At the r²SCAN+rVV10 level, orthorhombic Br2 Fe2 S1 [Cmc2$_1$] shows a maximum local magnetic moment of 3.41 μB, a magnetisation μ$_{0M}$ of 0.00 T and a FM stabilisation energy against the most favourable competing order of -82 meV per magnetic atom.